Computed values

- Nb5Ga2Sb (I4/mcm): r2SCAN meta-GGA (remark: metallic, and in good metals electrons carry most of the heat) K/G 1.72, longitudinal sound velocity 6.09 km s⁻¹, transverse elastic wave velocity v_t 3.48 km s⁻¹, average speed of sound 3.87 km s⁻¹, Debye temperature θ_D 443 K, theoretical minimum κ_L 1.1 W/mK